r2SCAN predicts that LaZnAsO (space group Cmcm) has a total magnetic moment of 0.00 μB per formula unit.
r2SCAN predicts that SrPa2O6 (space group C2/c) has a total magnetic moment of 0.00 μB per formula unit.
r2SCAN gives FeGe2SeTe2 (space group P3m1) (remark: not the ground state) a total magnetic moment of 3.94 μB per formula unit.
r2SCAN+D4 gives β′-As2Te3 a total magnetic moment of 0.00 μB per formula unit.
r2SCAN gives V2Mn3Al (space group Cmmm) a total magnetic moment of 4.05 μB per formula unit.
r2SCAN+rVV10 predicts that PtSbTe4 (space group P2/m) has a total magnetic moment of 0.00 μB per formula unit.
r2SCAN predicts that Zr3AlN (space group Pm-3m) has a total magnetic moment of 0.00 μB per formula unit.
PBEsol+SOC predicts that TaCo3 (space group I4/mmm) has a total magnetic moment of 2.25 μB per formula unit.
r2SCAN+rVV10 predicts that Ba6P3S (space group P21/c) has a total magnetic moment of 0.99 μB per formula unit.
r2SCAN+U+rVV10 predicts that Ti2GeO5 (space group P21/c) has a total magnetic moment of 0.00 μB per formula unit.
PBE gives YPt2Ga (space group P63/mmc) a total magnetic moment of 0.00 μB per formula unit.
r2SCAN+U+rVV10 gives betaII-Li3VO4 a total magnetic moment of 0.00 μB per formula unit.
r2SCAN gives Co2CuIn (space group P4/mmm) (remark: another spin order may be lower) a total magnetic moment of 3.42 μB per formula unit.
r2SCAN gives ZnMnS2 (space group P3m1) a total magnetic moment of 0.00 μB per formula unit.
r2SCAN+rVV10 gives In36TcTe17Se18 (space group P3m1) (remark: the magnetic order is undecided) a total magnetic moment of 3.00 μB per formula unit.
AM05 predicts that Ni2CoPb (space group F-43m) (remark: another spin order may be lower) has a total magnetic moment of 0.93 μB per formula unit.
r2SCAN+rVV10 gives Ag2HgGeTe4 (space group P-42c) a total magnetic moment of 0.00 μB per formula unit.
r2SCAN+rVV10 gives RaSrLaI7 (space group C2/m) a total magnetic moment of 0.00 μB per formula unit.
r2SCAN+U predicts that franklinite (ZnFe2O4) has a total magnetic moment of 0.00 μB per formula unit.
r2SCAN gives Ga2O3 (space group P63/mmc) a total magnetic moment of 0.00 μB per formula unit.
r2SCAN gives BaRh5Sb3 (space group Cmcm) a total magnetic moment of 0.00 μB per formula unit.
r2SCAN+rVV10 predicts that NaPb5ScO12 (space group P21/m) has a total magnetic moment of 0.00 μB per formula unit.
r2SCAN predicts that CeSi2 (space group I41/amd) (remark: the magnetic order is undecided) has a total magnetic moment of 0.91 μB per formula unit.
r2SCAN predicts that Mg8Ga (space group I4/mmm) has a total magnetic moment of 0.00 μB per formula unit.
r2SCAN predicts that Zn7InCrSn3ON11 (space group Pm) has a total magnetic moment of 0.00 μB per formula unit.
PBE gives FePt2Ni4 (space group R-3m) (remark: another spin order may be lower) a total magnetic moment of 6.04 μB per formula unit.
r2SCAN predicts that NH4Ga(HPO3)2 (space group P63) has a total magnetic moment of 0.00 μB per formula unit.
r2SCAN gives ScNb4GaB2 (space group I4/mcm) (remark: the magnetic order is undecided) a total magnetic moment of 1.26 μB per formula unit.
r2SCAN gives CuFeVS4 (space group P-42c) a total magnetic moment of 0.00 μB per formula unit.
r2SCAN+rVV10 predicts that Pd2HgSb2 (space group Pmmn) has a total magnetic moment of 0.00 μB per formula unit.
rev-vdW-DF2 predicts that Pb2Sn2As3 (space group R-3m) has a total magnetic moment of 0.00 μB per formula unit.
PBEsol gives Li2Fe3Pd3Al8 (space group Pm-3m) a total magnetic moment of 0.74 μB per formula unit.